Calculated properties

1. wurtzite AlN [P63mc], O_N–N_i: r2SCAN meta-GGA (remark: O_N–N_i(+3) is lower with its parts further apart; the host may rearrange around O_N–N_i(+3)) binding energy for (O_N–N_i)^{+3} from O_N^{+1} + N_i^{+2} (isolated defects minus complex) -1.77 eV
2. Ba2Sr3Ge4 [P21/c]: r2SCAN meta-GGA N(E_F) 0.59 per eV per atom
3. rutile (TiO2), Si_O: HSE06 hybrid DFT trap level E_t − E_v (+4/+3) 3.15 eV, trap depth E_c − E_t (+4/+3) 0.25 eV
4. GdAg2In [Fm-3m]: r2SCAN meta-GGA average on-site harmonic force constant for gadolinium 110 N/m, average on-site harmonic force constant for silver 50 N/m, average on-site harmonic force constant for indium 68 N/m
5. PbSbO2At [Cmcm]: r2SCAN meta-GGA electron occupation of the 5p subshell per antimony atom 1.6, DOS-weighted average of E − E_VBM over occupied Sb 5p states -4.10 eV, electron occupation of the 2p subshell per oxygen atom 5.0, DOS-weighted average of E − E_VBM over occupied O 2p states -3.88 eV, electron occupation of the 6p subshell per astatine atom 5.3, DOS-weighted average of E − E_VBM over occupied At 6p states -1.56 eV
6. In2AsN [P4/mmm], under 8 GPa pressure: DFT-LDA frequency of the lowest Γ-point optical mode (negative values denote imaginary frequencies) -139.5 1/cm
7. SrBiSe3 [C2/m]: r2SCAN+rVV10 electric field gradient V_zz at Sr 4.92 ×10²¹ V/m², Sr-site field-gradient asymmetry parameter 0.62, magnitude of the Sr quadrupole coupling constant 36.3 MHz, highest nuclear quadrupole resonance frequency of strontium 5.86 MHz, electric field gradient V_zz at Bi -30.2 ×10²¹ V/m², Bi-site field-gradient asymmetry parameter 0.23
8. SiSCl [P-1]: r2SCAN+rVV10 volume per atom 26.2 Å3/atom